First-principles data

* rhombohedral CoMo₇ in R3̄m: GGA-PBEsol (remark: not the ground state) total spin moment per formula unit 1.98 μB